triclinic Ba3Bi5O12 (P1)
functional: r2SCAN
volume: 16.9 Å³/atom